compound & symmetry & theory & result \\
\hline
Ti$_{2}$ZrWSi$_{4}$ & Pm, monoclinic & GGA-PBE & volume of the conventional unit cell 122.8 Å³; number of formula units Z 1 \\
K2Pt3US6 & Fmmm & r²SCAN & volume of the unit cell (96 atoms) 2340 Å³ \\
ScCl$_{3}$ & Pm-3m, cubic & GGA-PBEsol & unit cell volume (Z = 1) 119.1 Å³; volume per atom 29.78 Å³ \\
Y$_{2}$MnRh$_{4}$As$_{3}$ & P-4m2, tetragonal & r²SCAN & volume of the conventional unit cell (10 atoms) 173.7 Å³ \\